Simulation summary

| Formula | Symmetry | Theory | Result |
|---|---|---|---|
| hexagonal intermetallic Nb3In | P6_3/mmc, No. 194 | PBEsol | unit cell volume (8 atoms) 146.4 Å³ |
| monoclinic Mo4SSe4Te3 | Pm, No. 6 | rev-vdW-DF2 | volume of the conventional unit cell (12 atoms) 264.1 Å³; volume per atom 22.01 Å³ |
| monoclinic intermetallic La4CoIn | C2/m, No. 12 | r2SCAN | unit-cell volume (Z = 4) 721.4 Å³ |
| tetragonal calcium rhodium hydride (CaRhH2) | P4/mmm, No. 123 | r2SCAN | volume of the conventional unit cell (4 atoms) 45.80 Å³ |
| Nb3MoS8 | R3m | LDA | volume of the conventional unit cell (hexagonal axes, Z = 3) 636.7 Å³ |
| orthorhombic O6Si2Sn | C222, No. 21 | BLYP | volume of the unit cell (18 atoms) 304.0 Å³ |
| chalcopyrite As2MgSn | - | PBEsol | volume of the conventional unit cell (16 atoms) 441.0 Å³ |
| tetragonal silver aluminum sulfide (AgAl5S8) | P-4, No. 81 | r2SCAN | volume of the conventional unit cell 298.1 Å³; number of atoms in the cell 14 |
| TiGeMoO6 | P-1 | r2SCAN+U | unit cell volume 372.6 Å³; number of formula units Z 4 |
| orthorhombic barium magnesium silicide (BaMgSi) | Pnma, No. 62 | HSE06 | cell volume 332.6 Å³; number of formula units Z 4 |
| tetragonal scandium aluminum nitride (ScAl4N5) | I-4m2, No. 119 | PBEsol | unit cell volume 223.5 Å³; number of formula units Z 2 |
| tetragonal intermetallic Ba4Sr8MgIn3 | I4mm, No. 107 | PET-OMat-S (machine-learned potential) | volume of the unit cell 1513 Å³; number of formula units Z 2 |